Calculated properties

rev-vdW-DF2 predicts that Sn4SSeTe2 (Pm) has a unit cell volume of 234.7 Å³, a number of atoms in the cell of 8 and a volume per atom of 29.33 Å³. optB88-vdW gives orthorhombic Re1 Rh2 Si2 Y1 (Cmmm) a unit cell volume (Z = 2) of 199.2 Å³. SevenNet-l3i5 (machine-learned potential) gives Fe6Co2Pt3Ni (Amm2) a unit cell volume (24 atoms) of 304.7 Å³. rev-vdW-DF2 gives rock-salt ThN a unit cell volume (Z = 4) of 137.2 Å³. DFT (r2SCAN) predicts that orthorhombic Pd3 Zn5 (Fmmm) has a unit cell volume of 447.0 Å³ and a number of atoms in the cell of 32. HSEsol predicts that FeB-type TiSi has a unit cell volume (8 atoms) of 114.2 Å³. r2SCAN+rVV10 gives cubic Cl1 Tl1 (Pm-3m) a unit cell volume (2 atoms) of 54.60 Å³. PET-OMat-S (machine-learned potential) predicts that tetragonal Co2 Ir1 Ta2 (P4/mbm) has a unit cell volume (Z = 2) of 141.1 Å³.